Simulation summary

Q: What does r²SCAN+rVV10 give for Cs4La3USe8 (R-3m)?
A: The magnetic moment per atom is 0.0 Bohr magnetons per atom.